Task: estimate the HSE06 result for Mg₄Co₅Te₃O₁₈ in C2/c.
Answer: maximum magnitude of the atomic-sphere moment μ(Co) 2.61 μ_B

Q: What does HSE06 give for K₃CeCl₆ in R-3?
A: The maximum magnitude of the atomic-sphere moment μ(Ce) is 0.98 μ_B.

Q: What does HSE06 give for C₁₅H₁₄BrCuN₃O₂ in P-1?
A: The maximum magnitude of the atomic-sphere moment μ(Cu) is 0.70 μ_B.

Task: estimate the HSE06 result for K₂TiOs₃O₁₂ in C2.
Answer: maximum magnitude of the atomic-sphere moment μ(Os) 1.11 μ_B and maximum magnitude of the atomic-sphere moment μ(O) 0.17 μ_B

Task: estimate the HSE06 result for Ba₆IrS₂Br₃ in C2/m.
Answer: maximum magnitude of the atomic-sphere moment μ(Ir) 0.13 μ_B

Task: estimate the HSE06 result for CeRhSiH in P4/nmm.
Answer: maximum magnitude of the atomic-sphere moment μ(Ce) 0.94 μ_B

Task: estimate the HSE06 result for MgMn2I6 in C2/m.
Answer: maximum magnitude of the atomic-sphere moment μ(Mn) 4.63 μ_B

Q: What does HSE06 give for RbSrCrO₄ in P2₁/m?
A: The maximum magnitude of the atomic-sphere moment μ(Cr) is 0.77 μ_B.

Q: What does HSE06 give for RbSn₂VF₈ in P-1?
A: The maximum magnitude of the atomic-sphere moment μ(V) is 1.52 μ_B.

Q: What does HSE06 give for Cs₃VF₆ in R-3m?
A: The maximum magnitude of the atomic-sphere moment μ(V) is 1.55 μ_B.

Q: What does HSE06 give for KFeCrF₆ in C2/c?
A: The maximum magnitude of the atomic-sphere moment μ(Fe) is 3.51 μ_B and the maximum magnitude of the atomic-sphere moment μ(Cr) is 2.43 μ_B.

Q: What does HSE06 give for Ac₂TcO₆ in P2₁/c?
A: The maximum magnitude of the atomic-sphere moment μ(Tc) is 0.52 μ_B.

Task: estimate the HSE06 result for Ca₂Co₂GeC in Immm.
Answer: maximum magnitude of the atomic-sphere moment μ(Co) 1.32 μ_B

Task: estimate the HSE06 result for RbAgMnBr₆ in P312.
Answer: maximum magnitude of the atomic-sphere moment μ(Mn) 4.47 μ_B, maximum magnitude of the atomic-sphere moment μ(Ag) 0.44 μ_B and maximum magnitude of the atomic-sphere moment μ(Br) 0.17 μ_B

Q: What does HSE06 give for CsGeVCl6 in P312?
A: The maximum magnitude of the atomic-sphere moment μ(V) is 1.76 μ_B.

Q: What does HSE06 give for Rb₂LiMoF₆ in Fm-3m?
A: The maximum magnitude of the atomic-sphere moment μ(Mo) is 1.74 μ_B.